HfPtSSe3 in Pm, no. 6 / DFT (LDA) / unit cell volume: 122.4 Å³ / number of atoms in the cell: 6
dolomite-type MgSn(BO3)2 / hybrid DFT (HSE06) / unit cell volume (hexagonal axes, Z = 3): 287.7 Å³
AgCd2GaO4 in Fmm2 / MACE-MPA-0 (machine-learned potential) / volume of the conventional unit cell: 498.1 Å³ / number of formula units Z: 4
HfCuSn in Pnma / DFT (PBEsol) / cell volume (Z = 4): 213.6 Å³
La4CuP4O in C2/m / r²SCAN+rVV10 / cell volume V (Z = 4): 930.4 Å³ / volume per atom: 23.26 Å³
c-Zr3N4 in I-43d / DFT (PBEsol) / unit cell volume (Z = 4): 301.5 Å³ / volume per atom: 10.77 Å³
ordered CdSe0.25Te0.75 in Pmm2, no. 25 / PET-OMAD-S+D3(BJ) (machine-learned potential) / unit cell volume: 251.6 Å³ / number of atoms in the cell: 8
GaInAsSb in P3m1 / PET-MAD-S 1.6 (machine-learned potential) / unit cell volume: 114.7 Å³ / number of formula units Z: 1 / volume per atom: 28.68 Å³
1T-Sc2CCl2 / DFT (LDA) / unit cell volume: 84.61 Å³ / number of atoms in the cell: 5 / volume per atom: 16.92 Å³
In4HfGeSi2O14 in Cm, no. 8 / DFT (r2SCAN) / unit cell volume (Z = 2): 571.3 Å³ / volume per atom: 12.98 Å³
TiAlSi in P3_212, no. 153 / DFT (r2SCAN) / unit cell volume: 137.0 Å³ / number of atoms in the cell: 9
InNbF8 in P1 / r²SCAN+rVV10 / unit cell volume: 293.8 Å³ / number of formula units Z: 2
ordered Mg0.5Cd0.5S in I-42d, no. 122 / PET-OMAD-S (machine-learned potential) / conventional cell volume: 377.2 Å³ / number of atoms in the cell: 16
Sr2SnNbO6 in P4/mmm, no. 123 / optB88-vdW / unit cell volume (10 atoms): 140.2 Å³
NaPt6Ge4 in P-6m2, no. 187 / DFT (PBEsol) / cell volume V: 177.9 Å³ / number of atoms in the cell: 11
Pb in Fm-3m / DFT (PBEsol) / unit cell volume (4 atoms): 119.4 Å³
Cu2PtSi in P2_1/m, no. 11 / DFT (r2SCAN) / unit cell volume: 210.7 Å³ / number of atoms in the cell: 16 / volume per atom: 13.17 Å³
Sc3As2Bi in P6_3/mmc, no. 194 / MACE-MPA-0 (machine-learned potential) / conventional cell volume: 271.2 Å³ / number of formula units Z: 2
HfSeS in P2/m, no. 10 / r²SCAN+D3(BJ) / volume of the unit cell (6 atoms): 143.2 Å³ / volume per atom: 23.87 Å³
tricalcium dinitride in C2/m, no. 12 / r²SCAN+D4 / unit-cell volume: 509.3 Å³ / number of formula units Z: 6
Mg3HfNi8Ga4 in Pmmm, no. 47 / DFT (r2SCAN) / unit-cell volume (16 atoms): 205.3 Å³
NiAl3Ge in R3m, no. 160 / DFT (r2SCAN) / volume of the unit cell (hexagonal axes, 15 atoms): 247.5 Å³
NbIr2Co in Amm2 / DFT (r2SCAN) / volume of the conventional unit cell (16 atoms): 223.3 Å³
Mg3WO6 in R3, no. 146 / r²SCAN+rVV10 / cell volume V (hexagonal axes): 312.3 Å³ / number of formula units Z: 3
Y2ZnF8 in C2, no. 5 / DFT (r2SCAN) / unit cell volume (22 atoms): 294.8 Å³
CuSn2ZnO4 in P4mm, no. 99 / PBE+D3(BJ) / cell volume: 115.7 Å³ / number of atoms in the cell: 8
Cu2HfSe3 in C2/m / DFT (r2SCAN) / unit cell volume: 501.6 Å³ / number of atoms in the cell: 24
RuNi in P3m1, no. 156 / SevenNet-l3i5 (machine-learned potential) / unit cell volume (6 atoms): 76.42 Å³
Fe7Co5PdNi in P4mm, no. 99 / EAM (force field) (remark: doubtful: it relaxed to a cell whose proportions differ from the given one's by over 8%) / unit-cell volume: 162.9 Å³ / number of atoms in the cell: 14
FePaV2O8 in Cm, no. 8 / r²SCAN+U / volume of the unit cell (Z = 2): 331.9 Å³ / volume per atom: 13.83 Å³
Ba2NiSbO6 in Fm-3m, no. 225 / TM / unit cell volume: 517.0 Å³ / number of atoms in the cell: 40 / volume per atom: 12.93 Å³
Ti2MoB2 in P4/mbm, no. 127 / rev-vdW-DF2 / unit cell volume (Z = 2): 113.9 Å³